Computed values

CaLaRhAu (Amm2) by r2SCAN -> volume-normalized absorption cross section of a small nanosphere in water (400–700 nm) 18 μm²/μm³, volume-normalized absorption cross section of a small nanosphere in water (700–1350 nm) 5.5 μm²/μm³
Mg2InN (P63/mmc) by r2SCAN -> volume-normalized absorption cross section of a small nanosphere in water (400–700 nm) 22 μm²/μm³, volume-normalized absorption cross section of a small nanosphere in water (700–1350 nm) 2.3 μm²/μm³
BaAg4Sb2 (P42/mnm) by r2SCAN -> volume-normalized absorption cross section of a small nanosphere in water (400–700 nm) 15 μm²/μm³, volume-normalized absorption cross section of a small nanosphere in water (700–1350 nm) 4.9 μm²/μm³
CaPd2Sb2 (I4/mmm) by r2SCAN -> volume-normalized absorption cross section of a small nanosphere in water (400–700 nm) 19 μm²/μm³, volume-normalized absorption cross section of a small nanosphere in water (700–1350 nm) 10 μm²/μm³
SrRu2Sn3 (Cmcm) by r2SCAN -> volume-normalized absorption cross section of a small nanosphere in water (400–700 nm) 19 μm²/μm³, volume-normalized absorption cross section of a small nanosphere in water (700–1350 nm) 7.9 μm²/μm³
Sc3Ru2Pd (P4/mmm) by r2SCAN -> volume-normalized absorption cross section of a small nanosphere in water (400–700 nm) 17 μm²/μm³, volume-normalized absorption cross section of a small nanosphere in water (700–1350 nm) 6.2 μm²/μm³
WPd2Pt3 (P2/m) by r2SCAN -> volume-normalized absorption cross section of a small nanosphere in water (400–700 nm) 10 μm²/μm³, volume-normalized absorption cross section of a small nanosphere in water (700–1350 nm) 2.8 μm²/μm³
HfCuAl (P-6m2) by r2SCAN -> volume-normalized absorption cross section of a small nanosphere in water (400–700 nm) 17 μm²/μm³, volume-normalized absorption cross section of a small nanosphere in water (700–1350 nm) 5.7 μm²/μm³
Sr3Pd3In (Cmcm) by r2SCAN -> volume-normalized absorption cross section of a small nanosphere in water (400–700 nm) 32 μm²/μm³, volume-normalized absorption cross section of a small nanosphere in water (700–1350 nm) 7.2 μm²/μm³
Sr3Mn2IrO9 (P-3m1) by r2SCAN+U -> volume-normalized absorption cross section of a small nanosphere in water (400–700 nm) 25 μm²/μm³, volume-normalized absorption cross section of a small nanosphere in water (700–1350 nm) 7.3 μm²/μm³
Sc2MgGaN (P4/mmm) by r2SCAN -> volume-normalized absorption cross section of a small nanosphere in water (400–700 nm) 13 μm²/μm³, volume-normalized absorption cross section of a small nanosphere in water (700–1350 nm) 5.2 μm²/μm³
Pd8Bi2Sb (C2/m) by r2SCAN -> volume-normalized absorption cross section of a small nanosphere in water (400–700 nm) 19 μm²/μm³, volume-normalized absorption cross section of a small nanosphere in water (700–1350 nm) 4.6 μm²/μm³